r²SCAN run on monoclinic CaLaPdGe2 (C2/m) finished: EFG tensor eigenvalue V_zz for Ca = 0.29 ×10²¹ V/m², EFG asymmetry (Ca) = 0.75, unsigned quadrupole coupling constant (QCC) of Ca = 0.286 MHz, position of the highest-frequency peak in the calcium NQR spectrum = 0.058 MHz, EFG tensor eigenvalue V_zz for La = -3.90 ×10²¹ V/m², EFG asymmetry (La) = 0.57
r²SCAN+rVV10 run on tetragonal Ba2Sc2Bi2S (I4/mmm) finished: EFG tensor eigenvalue V_zz for Ba = -4.03 ×10²¹ V/m², EFG asymmetry (Ba) = 0.00, unsigned quadrupole coupling constant (QCC) of Ba = 23.0 MHz, position of the highest-frequency peak in the barium NQR spectrum = 11.5 MHz, EFG tensor eigenvalue V_zz for Sc = -5.43 ×10²¹ V/m², EFG asymmetry (Sc) = 0.42
r²SCAN run on tetragonal BaNi2P2 (I4/mmm) finished: EFG tensor eigenvalue V_zz for Ba = -6.90 ×10²¹ V/m², EFG asymmetry (Ba) = 0.00, unsigned quadrupole coupling constant (QCC) of Ba = 39.4 MHz, position of the highest-frequency peak in the barium NQR spectrum = 19.7 MHz, EFG tensor eigenvalue V_zz for Ni = 1.16 ×10²¹ V/m², EFG asymmetry (Ni) = 0.00
r²SCAN+rVV10 run on rhombohedral Na3Tl3SnI8 (R-3m) finished: EFG tensor eigenvalue V_zz for Na = 0.058 ×10²¹ V/m², EFG asymmetry (Na) = 0.08, unsigned quadrupole coupling constant (QCC) of Na = 0.147 MHz, position of the highest-frequency peak in the sodium NQR spectrum = 0.073 MHz, EFG tensor eigenvalue V_zz for Tl = -3.79 ×10²¹ V/m², EFG asymmetry (Tl) = 0.25
r²SCAN run on rhombohedral Li5H4F (R-3m) finished: EFG tensor eigenvalue V_zz for F = 0.32 ×10²¹ V/m², EFG asymmetry (F) = 0.00
r²SCAN+rVV10 run on monoclinic C4H6AgF6N2Sb (P21/c) finished: EFG tensor eigenvalue V_zz for N = -4.64 ×10²¹ V/m², EFG asymmetry (N) = 0.03, unsigned quadrupole coupling constant (QCC) of N = 2.29 MHz, position of the highest-frequency peak in the nitrogen NQR spectrum = 1.74 MHz
r²SCAN+rVV10 run on triclinic Hg2TaV2S6 (P-1) finished: EFG tensor eigenvalue V_zz for Ta = 14.0 ×10²¹ V/m², EFG asymmetry (Ta) = 0.83, unsigned quadrupole coupling constant (QCC) of Ta = 1072 MHz, position of the highest-frequency peak in the tantalum NQR spectrum = 213 MHz, EFG tensor eigenvalue V_zz for V = -3.20 ×10²¹ V/m², EFG asymmetry (V) = 0.35
r²SCAN run on tetragonal Zr4FePt (I422) finished: EFG tensor eigenvalue V_zz for Zr = -7.84 ×10²¹ V/m², EFG asymmetry (Zr) = 0.76, unsigned quadrupole coupling constant (QCC) of Zr = 33.4 MHz, position of the highest-frequency peak in the zirconium NQR spectrum = 9.18 MHz, EFG asymmetry (Fe) = 0.00
r²SCAN run on trigonal Na2PbF6 (sodium hexafluoroplumbate(IV)) (P-31m) finished: EFG tensor eigenvalue V_zz for Na = -0.025 ×10²¹ V/m², EFG asymmetry (Na) = 0.00, unsigned quadrupole coupling constant (QCC) of Na = 0.062 MHz, position of the highest-frequency peak in the sodium NQR spectrum = 0.031 MHz, EFG tensor eigenvalue V_zz for Pb = 0.66 ×10²¹ V/m², EFG asymmetry (Pb) = 0.00
r²SCAN run on orthorhombic Cd(OH)F (cadmium hydroxide fluoride) (P212121) finished: EFG tensor eigenvalue V_zz for Cd = -9.58 ×10²¹ V/m², EFG asymmetry (Cd) = 0.88, EFG tensor eigenvalue V_zz for O = 8.12 ×10²¹ V/m², EFG asymmetry (O) = 0.15, unsigned quadrupole coupling constant (QCC) of O = 5.02 MHz, position of the highest-frequency peak in the oxygen NQR spectrum = 1.50 MHz
r²SCAN+rVV10 run on orthorhombic K2AgTaS4 (Fddd) finished: EFG tensor eigenvalue V_zz for Ta = -6.20 ×10²¹ V/m², EFG asymmetry (Ta) = 0.05, unsigned quadrupole coupling constant (QCC) of Ta = 475 MHz, position of the highest-frequency peak in the tantalum NQR spectrum = 102 MHz, EFG tensor eigenvalue V_zz for S = 5.24 ×10²¹ V/m², EFG asymmetry (S) = 0.20
r²SCAN run on rhombohedral LaScCu2 (R-3m) finished: EFG tensor eigenvalue V_zz for La = -1.12 ×10²¹ V/m², EFG asymmetry (La) = 0.00, unsigned quadrupole coupling constant (QCC) of La = 5.60 MHz, position of the highest-frequency peak in the lanthanum NQR spectrum = 1.20 MHz, EFG tensor eigenvalue V_zz for Sc = 7.97 ×10²¹ V/m², EFG asymmetry (Sc) = 0.00
r²SCAN+rVV10 run on C11H17Br2N3Zn (P-1) finished: EFG tensor eigenvalue V_zz for Zn = 4.33 ×10²¹ V/m², EFG asymmetry (Zn) = 0.19, unsigned quadrupole coupling constant (QCC) of Zn = 12.8 MHz, position of the highest-frequency peak in the zinc NQR spectrum = 3.80 MHz
r²SCAN run on rhombohedral ordered ZrSb0.5As0.5 (R3m) finished: EFG tensor eigenvalue V_zz for Sb = -1.70 ×10²¹ V/m², EFG asymmetry (Sb) = 0.00, unsigned quadrupole coupling constant (QCC) of Sb = 22.4 MHz, position of the highest-frequency peak in the antimony NQR spectrum = 6.71 MHz, EFG tensor eigenvalue V_zz for As = 2.64 ×10²¹ V/m², EFG asymmetry (As) = 0.00
r²SCAN+U+rVV10 run on MnHCl3 (P-1) finished: EFG tensor eigenvalue V_zz for Mn = 2.42 ×10²¹ V/m², EFG asymmetry (Mn) = 0.36, unsigned quadrupole coupling constant (QCC) of Mn = 19.3 MHz, position of the highest-frequency peak in the manganese NQR spectrum = 5.65 MHz, EFG tensor eigenvalue V_zz for H = 1.82 ×10²¹ V/m², EFG asymmetry (H) = 0.02
r²SCAN run on SnNbF6 (C2/m) finished: EFG tensor eigenvalue V_zz for Sn = -1.90 ×10²¹ V/m², EFG asymmetry (Sn) = 0.15, EFG tensor eigenvalue V_zz for Nb = -12.2 ×10²¹ V/m², EFG asymmetry (Nb) = 0.66, unsigned quadrupole coupling constant (QCC) of Nb = 94.4 MHz, position of the highest-frequency peak in the niobium NQR spectrum = 15.2 MHz